Compound  Symmetry  Method  Result
Cr3GeC  Cmcm  r2SCAN  unit cell volume (Z = 4) 236.0 Å³
Fe3K5Cl12  Fmm2  r2SCAN+U+rVV10  unit cell volume 2186 Å³; number of atoms in the cell 80